compound & space group & system & functional & result & observed \\
\hline
In$_2$PdSn$_2$ & I4$_1$/amd, No. 141 & - & r²SCAN & volume per atom 24.6 A^3/atom & - \\
CoRb$_2$Te$_2$ & Ibam, No. 72 & - & r²SCAN+rVV10 & unsigned on-site spin magnetic moment (Co, w/ SOC) 2.28 μ_B & - \\
CuO$_6$PdY$_2$ & P2$_1$/c, No. 14 & - & r²SCAN+U & number of 2p electrons per oxygen atom in filled states 4.9; occupied O 2p band centre relative to the VBM -2.80 eV & - \\
tetragonal cesium superoxide & I4/mmm, No. 139 & biaxially strained by +1.2% in the (001) plane & r²SCAN & a-axis length 4.421 angstrom; cell length c 7.239 angstrom; density ρ 3.870 g cm⁻³; mean nearest-neighbour (NN) spacing 1.877 angstrom; minimum first-shell distance around O 1.342 angstrom; distance from oxygen to the furthest atom in its first coordination sphere 1.342 angstrom & unstrained CsO2 (C11, CaC2 type, I4/mmm): a = 6.25 Å (face-centred tetragonal cell); unstrained CsO2 (I4/mmm): density = 3.77 g/cm³ (292 K, pycnometry in toluene) \\
O$_7$S$_3$Si$_2$Y$_4$ & I4$_1$/amd, No. 141 & - & HSE06 & calculated electronic band gap 3.53 eV & band gap = 3.6 eV (approximate) \\
PbUO4 & Pbcm & holes & HSE06 + spin-orbit coupling & thermoelectric power at 600 K and a carrier density of 1e+18 cm⁻³ 572 μV/K; thermoelectric power at 600 K and a carrier density of 1e+19 cm⁻³ 375 μV/K; thermoelectric power at 600 K and a carrier density of 1e+20 cm⁻³ 187 μV/K; thermoelectric power at 600 K and a carrier density of 1e+21 cm⁻³ 51 μV/K & - \\
Ca$_3$EuOSb$_2$ & I4mm, No. 107 & - & r²SCAN+rVV10 & nearest-neighbour Ca–O distance 2.35 angstrom; nearest-neighbour Eu–O distance 2.88 angstrom; nearest-neighbour Eu–Sb distance 3.21 angstrom; nearest-neighbour Ca–Sb distance 3.24 angstrom & - \\
La$_3$Pd$_6$Sn$_5$ & Pmmn, No. 59 & - & r²SCAN & nearest-neighbour Pd–Sn distance 2.64 angstrom; shortest Pd–Pd distance 2.81 angstrom; nearest-neighbour La–Pd distance 3.09 angstrom & - \\
AlC$_2$GeTa$_4$ & P$\bar{6}$m2, No. 187 & - & r²SCAN & electronic DOS at the Fermi energy 0.33 per eV per atom & - \\
Ir$_4$NaS$_8$ & Cm, No. 8 & - & r²SCAN & formation energy from the elements -0.64 eV atom⁻¹ & - \\
Sc2HfCo5B2 & P4/mbm & - & r²SCAN & net spin magnetic moment including spin–orbit interaction 0.30 μB per formula unit & - \\
Bi$_2$CaO$_6$Pd & R3, No. 146 & absolute temperature 300 K & r²SCAN & phonon thermal conductivity (κ$_{ph}$) 1.9 W m⁻¹ K⁻¹; κ$_L$ (isotopically pure) 1.9 W m⁻¹ K⁻¹; κ$_L$ at 100 nm grain size 1.6 W m⁻¹ K⁻¹; thermal diffusivity of the lattice 0.77 mm²/s; constant-volume volumetric heat capacity ρc_v 2.42 MJ/(m³ K); heat-capacity-weighted anharmonic linewidth-to-frequency ratio in percent 5.4 & - \\
Au$_2$CuZn$_6$ & C2/m, No. 12 & - & r²SCAN & elastic constant C$_{11}$ 181 GPa; elastic constant C$_{12}$ 110 GPa; elastic constant C$_{13}$ 83.4 GPa; elastic constant C$_{22}$ 147 GPa; elastic constant C$_{23}$ 108 GPa; elastic constant C$_{33}$ 168 GPa & - \\
Mo$_3$Ta$_2$V$_2$ & C2/m, No. 12 & - & r²SCAN & average Bader charge of Ta 0.22 e; average Bader charge of V 0.54 e; average Bader charge of Mo -0.51 e & - \\
Y3RhCu2 & P-3m1 & - & r²SCAN & Y 4d contribution to N(E$_F$) in states per eV per Y atom 0.80; Rh 4d contribution to N(E$_F$) in states per eV per Rh atom 0.29; Cu 3d contribution to N(E$_F$) in states per eV per Cu atom 0.13 & - \\
LaSb3S6 & P21/c & - & r²SCAN & net spin moment 0.00 Bohr magnetons per atom & - \\
CNNbV & I4$_1$md, No. 109 & - & PBEsol & volume per atom 9.8 A^3/atom & - \\
Br$_4$INSc$_4$ & C2/m, No. 12 & - & r²SCAN+rVV10 & Sc 3d contribution to N(E$_F$) in states per eV per Sc atom 0.23; N 2p contribution to N(E$_F$) in states per eV per N atom 0.008; I 5p contribution to N(E$_F$) in states per eV per I atom 0.013; Br 4p contribution to N(E$_F$) in states per eV per Br atom 0.007 & - \\
LaUN2 & R-3m & - & r²SCAN & formation energy from the elements -1.59 eV atom⁻¹ & - \\
lanthanum oxybromide & P4/nmm, No. 129 & absolute temperature 600 K & r²SCAN & lattice contribution to the thermal conductivity parallel to a 3.2 W m⁻¹ K⁻¹; b-axis lattice thermal conductivity 3.2 W m⁻¹ K⁻¹; κ$_{lat}$ (c axis) 0.93 W m⁻¹ K⁻¹ & - \\
C$_{10}$H$_{18}$CaCl$_2$F$_2$N$_2$O$_4$ & P2$_1$, No. 4 & - & r²SCAN+rVV10 shifted to the HSE06 gap & principal refractive index at 589 nm (axis inclined 30° to c) 1.54; real part of the refractive index for E ∥ b at 589 nm 1.59; 589 nm refractive index along an indicatrix axis inclined at 38° to a 1.60 & - \\
Hf$_2$MoSe$_6$ & C2/m, No. 12 & - & rev-vdW-DF2 & formation energy from the elements -0.97 eV atom⁻¹ & - \\
Al$_3$NiZr$_2$ & P6$_3$/mmc, No. 194 & - & r²SCAN & K$_0$ 130 GPa & - \\
As$_2$Ga$_2$Sr & P2/m, No. 10 & Ge$_{\mathrm{As}}$ center, Wyckoff site 2m, x = 0.45, y = 0, z = 0.25 & r²SCAN with HSE06 band edges & (-1/0) level relative to the valence band maximum 0.01 eV; (-1/0) level's depth below the conduction band minimum 0.81 eV & - \\